Task: estimate the r²SCAN result for cubic CoCuAl₂ [Fm3̄m].
Answer: bulk modulus B 166 GPa